Compound & Space group & System & Theory & Remark & Result \\
\hline
β-trilithium tantalate & - & F dopant on an O site (F_O), at (0.2, 0.12, 0.37), Wyckoff 8f & HSE06 & further charges may be stable & (1-/1+) CTL above the VBM 4.98 eV; (1-/1+) CTL below the CBM 1.23 eV \\
Pb(OH)I & Pnma & Pb vacancy & r2SCAN with HSE06 band edges & - & (2-/1-) CTL above the VBM 0.83 eV; (2-/1-) CTL below the CBM 2.85 eV \\
praseodymium oxytelluride (Pr₂O₂Te) & #139 & Mg dopant on a Pr site (Mg_Pr) & DD-RSH-CAM & further charges may be stable; 4f levels left out & (1-/0) CTL above the VBM 0.69 eV; (1-/0) CTL below the CBM 1.97 eV \\
Ge1 O8 Zr3 & #121 & Nb dopant on a Zr site (Nb_Zr), site 2a: 0 0 0 & DD-RSH-CAM & - & (0/1+) CTL above the VBM 3.60 eV; (0/1+) CTL below the CBM 3.14 eV; (1-/0) CTL above the VBM 5.29 eV; (1-/0) CTL below the CBM 1.45 eV \\